First-principles data

CaGeWO6 [P-31c]; r2SCAN (remark: without LO-TO splitting); highest-frequency Γ mode without LO–TO splitting: 808 cm^-1
Ga5PAs3Sb [R3m], uniaxial [11-20] strain of +2.25%; GFN1-xTB (tight binding) (remark: without LO-TO splitting); highest-frequency Γ mode without LO–TO splitting: 312 cm^-1
Ca2CN2F2 [P-3m1]; r2SCAN (remark: without LO-TO splitting); highest-frequency Γ mode without LO–TO splitting: 2151 cm^-1
Al8Cr4La [I4/mmm]; r2SCAN (remark: without LO-TO splitting); highest-frequency Γ mode without LO–TO splitting: 368 cm^-1
RbAuSe [Cmcm]; r²SCAN+rVV10 (remark: without LO-TO splitting); highest-frequency Γ mode without LO–TO splitting: 235 cm^-1
CaAlO4B [Ccc2]; r2SCAN (remark: without LO-TO splitting); highest-frequency Γ mode without LO–TO splitting: 1384 cm^-1
Ti2CSi MAX phase, +1.5% (0001) biaxial strain, out-of-plane dimension fixed; PBEsol (remark: without LO-TO splitting); highest-frequency Γ mode without LO–TO splitting: 626 cm^-1
IrRuLaB2 [I-4m2]; HSE12s (remark: without LO-TO splitting); highest-frequency Γ mode without LO–TO splitting: 612 cm^-1
Ti2Cr [Cmcm], at 2 GPa; HSE06 (remark: without LO-TO splitting); highest-frequency Γ mode without LO–TO splitting: 328 cm^-1
InPd2Au [P4/mmm]; r2SCAN (remark: without LO-TO splitting); highest-frequency Γ mode without LO–TO splitting: 179 cm^-1
BeCu2GeTe4 [I-42m]; PBEsol (remark: without LO-TO splitting); highest-frequency Γ mode without LO–TO splitting: 467 cm^-1
MnCo5 [Cmmm]; PET-OMat-S (machine-learned potential) (remark: without LO-TO splitting); highest-frequency Γ mode without LO–TO splitting: 274 cm^-1